First-principles data

rhombohedral Hf₃Si₄C₂Ge₅ in R3m by DFT (PBEsol) => formation energy 0.2 eV/atom
tetragonal Mg₂AgGaSe₄(100) in I-42m, 14.9 Å film by HISS => surface ionization energy 6.8 eV
rhombohedral CsBiS₂ in R3m by PET-MAD-S 1.6 (machine-learned potential) => lowest optical phonon at the zone centre (negative if imaginary) 36.83 cm⁻¹
olivine-type CaYGaO₄, at 300 K by r2SCAN meta-GGA => lattice thermal conductivity 9.7 W/(m K), isotopically pure lattice thermal conductivity 9.9 W/(m K), lattice thermal conductivity in 100 nm grains 5.6 W/(m K), lattice thermal diffusivity 4.2 mm²/s, isochoric heat capacity 2.33 MJ/(m³ K), heat capacity weighted anharmonic linewidth percent of frequency 1.5
CuPt-ordered GaAlAs₂ in R3m, at 0.5 GPa by DFT (PBEsol) => lowest optical phonon at the zone centre (negative if imaginary) 62.27 cm⁻¹, mean lattice thermal conductivity at 300 K 35.42 W/(m K), lattice thermal conductivity across the c axis at 300 K 36.80 W/(m K), lattice thermal conductivity along the c axis at 300 K 32.64 W/(m K), mean lattice thermal conductivity at 300 K with a single isotope of each element 35.87 W/(m K) [lab value: Al0.5Ga0.5As (alloy, F-43m) at ambient pressure: thermal conductivity 11 W/(m K) (alloy)]
trigonal MgSiTeO₆ in P-31c by HSE06 hybrid DFT => electronic permittivity 3.24, refractive index 1.80, birefringence 0.176, reflectance below the gap 0.082, electronic polarisability 9.42 Å³ per formula unit
hexagonal Ce₃ZnAlS₇ in P6₃ by r2SCAN meta-GGA => bulk modulus 57 GPa
rhombohedral Mg₂Ni₃Rh in R-3m by r2SCAN meta-GGA => magnetisation 0.056 T, spin polarisation at Fermi level 5 %